Simulation summary

r2SCAN run on Ba5AuO (space group C2/c) finished: volume = 52.4 Å³/atom
DD-r2SCANH with spin-orbit coupling run on B1 MgSe finished: calculated band gap = 3.24 eV; vs measured: MgSe (zincblende, F-43m): band gap = 4.0 eV
r2SCAN run on Ca3Ge3Si (space group C2/m) finished: reflectance (450 nm) = 45 %, reflectance (550 nm) = 43 %, reflectance (633 nm) = 43 %, reflectance (650 nm) = 44 %
r2SCAN run on Co8Ta5 (space group R-3m) finished: volume = 13.2 Å³/atom
PET-OMat-S+D3(BJ) (machine-learned potential) run on ordered NI0.25Br0.75Cl (space group P-1) finished: shear modulus (Hill average) = 3.04 GPa, Young's modulus (Hill average) = 7.75 GPa, highest zone-centre vibration of the computed cell = 2427 cm⁻¹, energy of mixing from NBrCl and NICl in the P-1 structure = 0.688 meV/atom, Poisson's ratio (Hill average) = 0.276
r2SCAN run on half-Heusler NbRuSb (space group F-43m), at 600 K finished: frequency below which heat is carried in 100 nm grains (50%) = 104 cm-1, frequency below which heat is carried in 100 nm grains (90%) = 196 cm-1
PBEsol run on InCu7 (space group Fm-3m), Li atom occupying a Cu lattice site (next to 10 Cu and 2 In), substituted fraction x = 1/28 finished: substitution energy = -0.30 eV
r2SCAN run on CoFe5 (space group P-3m1) finished: interband ε2 (0.5 eV) = 31, interband ε2 (0.75 eV) = 30, interband ε2 (1 eV) = 22, interband ε2 (1.25 eV) = 22, interband ε2 (1.5 eV) = 22, interband ε2 (2 eV) = 20
r2SCAN run on La3Cu9In2 (space group Immm) finished: colour CIELAB (L*) = 81, colour CIELAB (a*) = 0.00, colour CIELAB (b*) = 6, colour CIELAB (C*) = 6
r2SCAN run on Sc2RuZn3 (space group R-3m), (10-11) surface finished: surface energy = 1.59 J/m2
r2SCAN run on Ti8C3P2N3 (space group P-3m1) finished: states at the Fermi level = 0.29 per eV per atom
HSE06 run on MnRbSe2 (space group I-4m2) finished: lowest optical phonon at the zone centre (negative if imaginary) = 66.78 cm⁻¹
r2SCAN run on CeCm5N6 (space group C2/m) finished: electrons per atom (filled shells, Ce 5d) = 1.7, band centre from the Fermi level (filled shells, Ce 5d) = -3.06 eV, electrons per atom (filled shells, Ce 4f) = 0.9, band centre from the Fermi level (filled shells, Ce 4f) = -1.65 eV, electrons per atom (filled shells, Cm 6d) = 1.5, band centre from the Fermi level (filled shells, Cm 6d) = -2.92 eV
r2SCAN+rVV10 run on amorphous Hf0.95La0.05O1.975 (remark: a learned potential made the glass) finished: harmonic heat capacity (100 K) = 0.117 J/(g K), harmonic heat capacity (150 K) = 0.172 J/(g K), harmonic heat capacity (200 K) = 0.216 J/(g K), harmonic heat capacity (250 K) = 0.248 J/(g K), harmonic heat capacity (300 K) = 0.272 J/(g K), harmonic heat capacity (400 K) = 0.302 J/(g K)
r2SCAN run on CuRuNb (space group I4mm) finished: lattice constant a = 3.247 Å, lattice constant c = 8.282 Å, density = 9.793 g/cm³, mean distance to the nearest neighbour = 2.667 Å
HSE06 run on AuCs2Br (space group P4/mmm) finished: formation energy = -1.10 eV/atom